Simulation summary

NbTaBa4O9 in P3c1, no. 158 by MACE-MPA-0 (machine-learned potential) → elastic constant C44 16.15 GPa, Poisson's ratio (Hill average) 0.350, longitudinal speed of sound in a polycrystal 4.007 km/s, transverse speed of sound in a polycrystal 1.925 km/s, elastic Debye temperature 245.2 K
Ga2AlB2Sb5 in R3m by PET-MAD-S 1.6 (machine-learned potential) → elastic constant C44 35.55 GPa, Poisson's ratio (Hill average) 0.242, Vickers hardness (empirical estimate) 5.953 GPa, longitudinal speed of sound in a polycrystal 4.627 km/s, transverse speed of sound in a polycrystal 2.699 km/s, elastic Debye temperature 307.1 K
Al5CoFe4 in P4/mmm, no. 123 by SevenNet-l3i5 (machine-learned potential) → elastic constant C44 131.8 GPa, Poisson's ratio (Hill average) 0.278, longitudinal speed of sound in a polycrystal 7.488 km/s, transverse speed of sound in a polycrystal 4.151 km/s, elastic Debye temperature 604.9 K
Al2NiPtTi2 in P-6m2, no. 187 by EAM (force field) → elastic constant C44 10.97 GPa, Poisson's ratio (Hill average) 0.401, longitudinal speed of sound in a polycrystal 4.276 km/s, transverse speed of sound in a polycrystal 1.739 km/s, elastic Debye temperature 233.4 K
Al3In5As4Sb4 in R3m, no. 160 by PET-OMAD-S (machine-learned potential) → elastic constant C44 20.52 GPa, Poisson's ratio (Hill average) 0.298, Vickers hardness (empirical estimate) 3.509 GPa, longitudinal speed of sound in a polycrystal 3.973 km/s, transverse speed of sound in a polycrystal 2.131 km/s, elastic Debye temperature 230.0 K
VHf3P4 in P3m1, no. 156 by SevenNet-l3i5 (machine-learned potential) → elastic constant C44 99.66 GPa, Poisson's ratio (Hill average) 0.327, longitudinal speed of sound in a polycrystal 4.939 km/s, transverse speed of sound in a polycrystal 2.504 km/s, elastic Debye temperature 324.9 K
Au3V in P4/mmm, no. 123 by PET-MAD-S 1.6 (machine-learned potential) (remark: not the ground state) → elastic constant C44 32.08 GPa, Poisson's ratio (Hill average) 0.386, longitudinal speed of sound in a polycrystal 3.349 km/s, transverse speed of sound in a polycrystal 1.445 km/s, elastic Debye temperature 190.5 K
CTe2 in R-3m, no. 166 by r2SCAN+D3(BJ) → elastic constant C44 1.23 GPa
IrKSe2 in R-3m, no. 166 by PET-OMAD-S (machine-learned potential) → elastic constant C44 28.18 GPa, Poisson's ratio (Hill average) 0.276, longitudinal speed of sound in a polycrystal 3.795 km/s, transverse speed of sound in a polycrystal 2.111 km/s, elastic Debye temperature 249.1 K
CuSiAsS in R3m, no. 160 by MACE-MPA-0+D3(BJ) (machine-learned potential) → elastic constant C44 27.63 GPa, Poisson's ratio (Hill average) 0.335, longitudinal speed of sound in a polycrystal 5.375 km/s, transverse speed of sound in a polycrystal 2.679 km/s, elastic Debye temperature 337.7 K
SiSb4Se7 in P-3m1, no. 164 by rev-vdW-DF2 → elastic constant C44 29.76 GPa, Poisson's ratio (Hill average) 0.229
Fe3PdPt2 in P3m1, no. 156 by SevenNet-l3i5 (machine-learned potential) → elastic constant C44 20.94 GPa, Poisson's ratio (Hill average) 0.346, longitudinal speed of sound in a polycrystal 3.706 km/s, transverse speed of sound in a polycrystal 1.798 km/s, elastic Debye temperature 251.9 K
Mn2La in Fd-3m, no. 227 by vdW-DF (remark: not the ground state) → elastic constant C44 16.08 GPa, largest spin moment on one atom 3.163 μB, Poisson's ratio (Hill average) 0.296, longitudinal speed of sound in a polycrystal 2.949 km/s, transverse speed of sound in a polycrystal 1.587 km/s, elastic Debye temperature 192.2 K
Ag2CdS4 in I41/a by DFT-PBEsol → elastic constant C44 19.16 GPa, Poisson's ratio (Hill average) 0.371, longitudinal speed of sound in a polycrystal 4.087 km/s, transverse speed of sound in a polycrystal 1.849 km/s, elastic Debye temperature 230.9 K
TlAt in Fm-3m, no. 225 by DFT-HSE06 → elastic constant C44 2.88 GPa, Poisson's ratio (Hill average) 0.310, longitudinal speed of sound in a polycrystal 1.704 km/s, transverse speed of sound in a polycrystal 0.895 km/s, elastic Debye temperature 82.65 K
Nb3TiC2N2 in P3m1 by PET-OMat-S (machine-learned potential) → elastic constant C44 90.14 GPa, Poisson's ratio (Hill average) 0.294, longitudinal speed of sound in a polycrystal 7.897 km/s, transverse speed of sound in a polycrystal 4.266 km/s, elastic Debye temperature 640.1 K